Computed values

According to r²SCAN+rVV10, Cs2NaLuF6 (Fm-3m) has a total spin moment of 0.00 μB/formula unit.

According to GGA-PBEsol, double perovskite Ba2MnWO6 (remark: other calculations of this phase find no net moment) has a magnetic moment of 4.97 μB per formula unit.

According to r²SCAN, Na$_2$Ir$_3$O$_9$ (Cmcm) has a magnetic moment of 0.00 μB per formula unit.

At the r²SCAN level, ThTeS (P$\bar{6}$2m) shows a net moment per formula unit of 0.00 μB.

According to PBEsol+U, CuMoO4 (Cmcm) (remark: other calculations of this phase find no net moment) has a magnetic moment of 1.00 μB per formula unit.

At the HSE level, Cu$_3$Ag$_3$Sn$_4$Ge$_6$P$_{12}$ (R3m) shows a total spin moment of 0.00 μB per formula unit.

At the r²SCAN+U level, FeMo$_2$O$_6$ (P$\bar{4}$2$_1$m) shows a net moment per formula unit of 0.00 μB.

At the r²SCAN+rVV10 level, Ag$_2$SnSe$_3$ (Cc) shows a magnetic moment per formula unit of 0.00 μB.

According to r²SCAN, La$_2$Co$_2$O$_5$ (Ima2) has a magnetic moment of 0.00 μB per formula unit.

According to r²SCAN+rVV10, Pr6SiP4 (Cmcm) (remark: 4f moments left out; the magnetic order is undecided) has a net moment per formula unit of 0.74 μB.

According to PBE+U, CdNiCr2O6 (P1) (remark: another spin order may be lower) has a total magnetic moment of 6.0 μB per formula unit.

According to r²SCAN, TbMnSb$_2$ (P4/nmm) (remark: doubtful: the run may have ended in a false, metastable or unconverged electronic or spin state; another spin order may be lower) has a total magnetic moment per formula unit of 5.96 μB.

At the HSE level, alpha-TiCl3 (R-3) shows a magnetic moment of 1.0 μB per formula unit.

According to PBE+D4+U, Pr$_3$ZnC (Pm$\bar{3}$m) (remark: another spin order may be lower) has a total magnetic moment per formula unit of 6.81 μB.

According to HSEsol, Cu$_2$TiSnO$_6$ (Pmm2) (remark: not the ground state) has a total magnetic moment per formula unit of 2.0 μ_B.

According to r²SCAN+U+rVV10, CuSi$_2$O$_5$ (P2$_1$/c) has a net magnetisation of 0.00 μB per formula unit.

At the r²SCAN+rVV10 level, tetragonal TlS (I4/mcm) shows a total magnetic moment per formula unit of 0.00 μB.

According to r²SCAN+rVV10, Gd5Ni2Sb (I4/mcm) has a magnetic moment per formula unit of 39.31 μB.

According to r²SCAN, Ca$_3$Co$_2$Ga$_7$ (Cmmm) has a total spin moment of 0.00 μB per formula unit.

At the r²SCAN+U level, EuCo$_2$(AsO$_4$)$_2$ (R$\bar{3}$) shows a total spin moment of 0.99 μB per formula unit.

According to DFT-LDA, IrCo2 (C2/m) has a magnetic moment per formula unit of 2.94 μB.

At the HSE level, VPd$_2$Pt (P4/mmm) (remark: other calculations of this phase find no net moment) shows a net magnetic moment of 1.46 μB per formula unit.

At the r²SCAN+rVV10 level, MgZn$_4$O$_5$ (P2$_1$) shows a magnetic moment of 0.00 μB/formula unit.

At the HSEsol level, BaCa$_2$RuFe$_2$O$_9$ (P3m1) (remark: another spin order may be lower) shows a net moment of 12.0 μB/formula unit.